- orthorhombic CaPtSn (space group #62): HSE calculated bandgap 0.00 eV
- Bi2Zr6N5 (space group R-3m): r²SCAN+rVV10 calculated bandgap 0.00 eV
- monoclinic SrB2O3F2 (space group #14): HSE calculated bandgap 9.12 eV
- cubic tungsten(III) chloride (WCl3) (space group #221): WC (remark: doubtful: a missing or small moment may come from starting with too little spin, or none) calculated bandgap 0.00 eV